MACE-MPA-0 (machine-learned potential) run on BaSrScAsO₆ in F-43m, no. 216 finished: lowest optical phonon frequency at Γ (imaginary shown as negative) = 101.1 1/cm
PET-OMAD-S (machine-learned potential) run on Sr₂MgAlIn₂ in Cm, no. 8, +1.5% strain applied along the [010] axis finished: lowest optical phonon frequency at Γ (imaginary shown as negative) = 78.51 1/cm
DFT (r2SCAN) run on CaMgCu2Ga2 in P-3m1 finished: R(450 nm) = 58 %, R(550 nm) = 46 %, R(633 nm) = 69 %, R(650 nm) = 71 %
r²SCAN+rVV10 shifted to the HSE06 gap run on CsAgZrSe₂S in P2₁/m, no. 11 finished: index of refraction at 589 nm along a principal axis tilted 24° from a = 2.66, refractive index n for 589 nm light polarised at 47° to the c axis = 3.00, refractive index n along [010] at λ = 589 nm = 3.28